DFT results

compound & symmetry & functional & remark & result \\
\hline
VTaC & R3m, no. 160 & r²SCAN & - & unit cell volume (hexagonal axes) 112.3 Å³; number of atoms in the cell 9 \\
wurtzite InAs & - & HSE06+D3 & - & cell volume V (4 atoms) 109.4 Å³ \\
ordered Cd$_{0.25}$Hg$_{0.75}$Se$_{0.5}$Te$_{0.5}$ & Pm, no. 6 & GGA-PBEsol & - & unit cell volume (8 atoms) 252.9 Å³; volume per atom 31.61 Å³ \\
SrCaSc$_{2}$As$_{2}$O$_{2}$ & Pm, no. 6 & rVV10 & - & volume of the conventional unit cell 176.7 Å³; number of formula units Z 1 \\
cubic antiperovskite Sr$_{3}$BiN & - & HSE & - & cell volume (5 atoms) 142.0 Å³; volume per atom 28.40 Å³ \\
CdTi$_{2}$O$_{5}$ & Cmcm, no. 63 & r²SCAN+rVV10 & - & unit cell volume 394.9 Å³; number of formula units Z 4 \\
SrCu$_{2}$As$_{4}$ & I4/mmm, no. 139 & HSEsol & - & unit-cell volume (Z = 2) 302.0 Å³ \\
IrNb & P4/mmm & PW91 & - & volume of the unit cell 32.03 Å³; number of formula units Z 1 \\
Sc$_{4}$NO$_{3}$ & Pm-3m, no. 221 & HSE & - & conventional cell volume (Z = 1) 87.57 Å³ \\
La$_{23}$CmCu$_{23}$AuBi$_{32}$ & P1, no. 1 & r²SCAN+rVV10 & - & conventional cell volume 2018 Å³; number of atoms in the cell 80 \\
CsLi$_{2}$BiI$_{6}$ & R-3, no. 148 & r²SCAN+rVV10 & - & unit cell volume (hexagonal axes) 1338 Å³; number of formula units Z 3 \\
TiV$_{2}$N & P4/nmm, no. 129 & PET-OMat-S (machine-learned potential) & - & unit-cell volume 94.48 Å³; number of formula units Z 2 \\
CsSrCl3 & Cm & GGA-PBEsol & - & volume of the unit cell (Z = 2) 356.1 Å³ \\
ZnSiO$_{3}$ & Cm, no. 8 & MACE-MPA-0 (machine-learned potential) & - & cell volume V 209.2 Å³; number of atoms in the cell 20 \\
CrPb$_{2}$ & I4/mmm, no. 139 & HSE & not the ground state; doubtful: it relaxed to a cell whose proportions differ from the given one's by over 8% & cell volume (Z = 2) 154.8 Å³; volume per atom 25.80 Å³ \\
CuF$_{2}$ & Pbcn, no. 60 & r²SCAN & - & volume of the conventional unit cell (12 atoms) 136.3 Å³; volume per atom 11.36 Å³ \\